C₁₅H₁₉AuClN₃O in P-1, no. 2 was studied in r2SCAN+rVV10, where its mean N Bader volume equals 11.2 Å³, its mean H Bader volume equals 6.2 Å³, its mean Au Bader volume equals 29.7 Å³, its mean C Bader volume equals 9.0 Å³, its mean O Bader volume equals 15.7 Å³ and its mean Cl Bader volume equals 32.5 Å³.
Within r²SCAN, BaPtNpO6 in P312 is found to have an electric field gradient V_zz at Ba of -16.9 ×10²¹ V/m², an asymmetry parameter of the electric field gradient at Ba of 0.00, a magnitude of the Ba quadrupole coupling constant of 96.7 MHz, a highest-frequency Ba NQR line of 48.3 MHz, an electric field gradient V_zz at O of 10.8 ×10²¹ V/m² and an asymmetry parameter of the electric field gradient at O of 0.39.
strontium oxyorthosilicate in P4/ncc, no. 130 was studied in r²SCAN, where its 1/α at 30.4 nm (TDDFT) equals 20.0 nm, its 1/α at 58.4 nm (TDDFT) equals 8.8 nm, its reflectance at a wavelength of 30.4 nm from time-dependent density functional theory equals 1.88 % and its reflectance at a wavelength of 58.4 nm from time-dependent density functional theory equals 6.1 %.
Within HSE06+D3, Al1 Ga1 S2 Te1 in Cmc2₁, no. 36 is found to have a theoretical minimum direct band gap of 2.33 eV, a mass density of 4.43 g/cc and a formation energy ΔE_cp relative to the most competing phases of 91 meV per atom.
Cs1 Nd1 Te2 in R-3m, no. 166 (temperature: 300 K) was studied in r2SCAN+rVV10, where its lattice thermal conductivity along the a axis within a single 100 nm grain equals 1.7 W/(m K), its lattice thermal conductivity κ_L of an individual 100 nm crystallite along the b axis equals 1.7 W/(m K) and its grain-interior phonon thermal conductivity parallel to c at 100 nm grain size equals 1.3 W/(m K).
Co1 Cu3 Hf4 in Pmm2, no. 25 was studied in r²SCAN, where its ρλ along the worst axis equals 33.4 ×10⁻¹⁶ Ω m².
Within r²SCAN, MgRh3B in Amm2 is found to have a 4d-projected local density of states at the Fermi level per eV per rhodium atom of 1.02 and a 2p-projected local density of states at the Fermi level per eV per boron atom of 0.13.
C5H4O2S3 in P21/c was studied in r2SCAN+rVV10, where its sulfur 3p occupation number per atom equals 3.9 and its occupied S 3p band centre relative to the VBM equals -3.64 eV.
MoSi2-type Ti2Pd in I4/mmm (+1.5% biaxial strain in the (110) plane) was studied in r²SCAN (remark: without LO-TO splitting), where its maximum zone-center phonon frequency (no LO-TO splitting) equals 311 cm-1.
Within r²SCAN, S4 Y3 in I4/mmm, no. 139 is found to have a DOS at the Fermi level of 0.23 per eV per atom.
Cs1 Rb3 Te6 Th2 in C2/m, no. 12 was studied in r2SCAN+rVV10, where its theoretical SOC-corrected minimum direct gap equals 1.34 eV.
Within r2SCAN+rVV10 with HSE06 band edges, a Cl_S center in Ag3 Nb1 S4 in P-43m, no. 215 is found to have a photoluminescence linewidth at 300 K for recombination of a valence-band hole with the defect in charge state 0 of 0.31 eV.
Within rev-vdW-DF2, FeI4 in Cmmm is found to have a near-Fermi-level density of states (DOS, window half-width ≈ 0.4 eV) of 1.159 states/eV per atom and a maximum local spin moment of 2.412 μB.
a film of cubic TiN(100) on cubic NaF(100), coincidence cell 2 was studied in r2SCAN+rVV10 (remark: this method failed a lab check: work of separation), where its work of separation per unit area equals 0.345 J m⁻².
Within HSE, Ba1 Co1 P2 Rh1 in I-4m2, no. 119 is found to have a compression modulus of 101 GPa.
H4 Li3 Rh1 in Cmcm, no. 63 was studied in r²SCAN, where its Froehlich coupling parameter of the electron polaron equals 0.638, its binding energy of the electron polaron equals 32 meV and its polaronic electron mass equals 0.25 m_0.
Within TASK, Be5ZnAs2Se3 in Imm2 is found to have a theoretical energy difference ΔE_g between the smallest direct and fundamental band gaps in TASK of 0.22 eV.
Within r²SCAN, As2 Cu2 K1 Li2 in R-3m, no. 166 is found to have an interband contribution to ε_2 at 3 eV of 3.3 and an interband contribution to ε_2 at 5 eV of 7.1.
Within PBE0, the W_Hf–Y_Hf pair in hafnium zirconate in Pc, no. 7 (chemically ordered alloy) (remark: some electrons of W_Hf–Y_Hf(-5) may be the host's own; W_Hf–Y_Hf(-5) may not be converged; some electrons of W_Hf(-4) may be the host's own) is found to have an association energy (W_Hf⁻⁴ + Y_Hf⁻¹ ⇌ (W_Hf-Y_Hf)⁻⁵, positive means attraction) of -0.30 eV.
Within r²SCAN, Np1 O12 Rb2 U3 in R-3m, no. 166 is found to have a N(E_F) with SOC of 0.62 per eV per atom.
Within r²SCAN, Br3 Ca1 I1 K2 in Cm, no. 8 is found to have a mass density of 3.271 g/cc, a ⟨d_NN⟩ of 3.056 angstrom, a cell parameter a of 13.84 angstrom, a cell parameter along the b axis of 4.346 angstrom, a unit cell dimension c of 9.359 angstrom and a β (conventional cell) of 119.0 deg.
Bi1 Ce1 O1 S2 in P4/nmm, no. 129 was studied in HSE, where its theoretical energy gap equals 0.0 eV.
Li4Mn3SnO8 in C2/m was studied in r2SCAN+U, where its conduction-band effective mass at 17° from the normal to the (001) plane equals 2.5 m_0 and its electron mass parallel to the b-axis equals 3.6 m_0.
Within r2SCAN+U+rVV10, Co2PdBr6 in C2/c is found to have an E_hull of 91 meV per atom and a mass density of 4.79 g/cc.
Within r²SCAN, the (010) facet of S2 Sc3 Si1 in Immm, no. 71 is found to have a specific surface energy of 0.8 J m⁻².
Within r²SCAN, a V_N⁰ center in Co1 Hf4 N2 in Cmcm, no. 63 (N-rich) is found to have a formation energy E_f of 4.3 eV.
The 193Ir Mössbauer spectrum of Hf2TcIr in Fm-3m was studied in r²SCAN, where its δ_IS (Ir, rel. to Ir metal) equals 1.20 mm/s and its Mössbauer quadrupole splitting of iridium equals 0.00 mm/s.
a film of orthorhombic LaBO₃(100) on monoclinic AsS₂(100) was studied in r2SCAN+rVV10, where its work of separation per unit area equals 0.43 J m⁻², its shortest interatomic distance across the interface equals 1.86 angstrom and its interface dipole barrier equals -0.72 eV.
Ca5 Se6 Sr1 in C2/m, no. 12 was studied in r2SCAN+rVV10, where its DOS effective mass m_d* of the conduction band equals 0.99 m_0, its effective DOS N_c (T = 300 K) equals 2.5e+19 cm⁻³, its energy distance from the lowest conduction band to the next equals 0.61 eV, its hole effective mass m_h* equals 0.77 m_0, its m_dh* equals 1.4 m_0 and its effective density of states for holes at T = 300 K equals 4.4e+19 cm⁻³.
barium manganese tetrafluoride in I4/mcm, no. 140 was studied in r2SCAN+U, where its energy offset ΔE to the next same-spin valence band equals 1.52 eV.
InGaSn2S5 in Cmc21 was studied in r2SCAN+rVV10, where its magnitude of the Ga quadrupole coupling constant equals 15.3 MHz and its highest-frequency Ga NQR line equals 7.83 MHz.
the rhombohedral Al₂O₃(01-12)/monoclinic Zn₃Mo₂O₉(101) interface was studied in r2SCAN+rVV10 with HSE06 band edges, where its VBO (Al₂O₃ relative to Zn₃Mo₂O₉) equals -0.44 eV and its CBO (Al₂O₃ relative to Zn₃Mo₂O₉) equals 3.35 eV.